| Compound | Space group | Functional | Computed band gap [eV] | experiment |
|---|---|---|---|---|
| O6 Pb1 Ta2 | P-31m | r2SCAN | 3.13 | - |
| rock salt NaF | - | HSE06@PBE | 8.54 | band gap 11.6 eV (NaCl structure) |